Calculated properties

r2SCAN+rVV10 gives amorphous Si oxynitride with 75% N (remark: a learned potential made the glass) an average Born dynamical charge of nitrogen of -2.33 e, an average Born dynamical charge of oxygen of -1.97 e and an average Born dynamical charge of silicon of 3.26 e. r2SCAN+D3(BJ) predicts that a sheet of WMo2S4Te2 in Cm, no. 8 (thickness of 2 layers) has a cleavage energy of 0.5 J/m^2. r2SCAN predicts that Y2MnPt4Al3 in P-4m2 has a number of 3p electrons per aluminum atom in filled states of 2.3 and an occupied Al 3p band center relative to the Fermi level of -3.52 eV. OFR2 predicts that molybdenum incorporated on the hafnium sublattice (Mo_Hf) in HfTe in P4/nmm, no. 129 (1/16 substitution) (remark: doubtful: it includes the strain energy of another functional's geometry) has a ΔE_sub of 1.9 eV. r2SCAN+rVV10 gives C12H10Cl3NO3S in P21/m, no. 11 an energy above the ground-state hull of 254 meV/atom, an energy of cohesion of 4.82 eV atom⁻¹ and a density of 1.72 g/cc. r2SCAN gives Mg3TeO6 in R3 a root-mean-square displacement of Mg along one axis at 298 K of 0.071 Å, a root-mean-square displacement of Te along one axis at 298 K of 0.050 Å and a root-mean-square displacement of O along one axis at 298 K of 0.070 Å. MS-PBEl gives a (110) film of BaZn (around 11 angstroms thick, outermost barium swapped out for zirconium) a WF of 3.6 eV. r2SCAN gives YZr4N4 in I4/m, no. 87 a plasma energy ħω_p of 4.1 eV, a r.m.s. band velocity at the Fermi level of 0.53 ×10⁶ m/s, a N(E_F) for both spins of 0.32 per eV per atom, an electron–phonon mass-enhancement parameter λ of 0.56, an electron–phonon transport coupling constant λ_tr of 0.57 and a phonon energy at which the cumulative transport electron-phonon coupling reaches half its total of 28 meV.